[HSE06 hybrid DFT] O14 P5 Yb1 [C2/c]: theoretical band gap Eg = 5.0 eV
[PET-MAD-S 1.6 (machine-learned potential)] molybdenum trisulphide [Imma]: minimum optical phonon frequency ω_min at the Γ point (imaginary modes negative) = -56.74 cm-1
[r²SCAN+rVV10] As4 I1 K1 O6 [P6/mmm], at 300 K: ω at 50% κph accumulation (100 nm grains) = 124 cm-1, ω at 90% κph accumulation (100 nm grains) = 229 cm-1
[r²SCAN+rVV10] Mg1 Se2 Zn1 [Pmn21]: shear modulus = 22.0 GPa, tensile modulus = 58.7 GPa, Poisson's ratio = 0.33, density = 4.25 g/cm^3, incompressibility K = 58.4 GPa, universal elastic anisotropy index = 1.0